First-principles data

compound	symmetry	case	theory	result
ZnNi2O4	I41/a	-	r²SCAN+U	compression modulus 190 GPa
NiAs-type NbS	P63/mmc	+1.5% uniaxial strain along [1-100]	HLE17	DOS within ~0.2 eV of EF 0.740 states/eV per atom; average vF 4.878 10⁵ m/s
MgSb	Pbca	121Sb Mössbauer resonance	r²SCAN+rVV10	Sb isomer shift δ (vs. InSb) 0.50 mm/s; Mössbauer quadrupole coupling of antimony -15.43 mm/s; principal EFG component Vzz at the Sb site 35.2 ×10²¹ V/m²; quadrupole asymmetry parameter for antimony 0.11
AgGaAl2	R-3m	-	DFT (r2SCAN)	principal EFG component Vzz at the Ag site -3.65 ×10²¹ V/m²; quadrupole asymmetry parameter for silver 0.00; principal EFG component Vzz at the Ga site -7.37 ×10²¹ V/m²; quadrupole asymmetry parameter for gallium 0.00; Ga NQCC (absolute value) 30.5 MHz; highest zero-field quadrupole resonance frequency of the Ga nuclei 15.2 MHz